Computed values

Hf-Ti-Mn-Ir compound Hf2Ti2Mn3Ir in No. 47 by GGA-PBEsol -> d_max from Mn to its first coordination shell 2.665 angstrom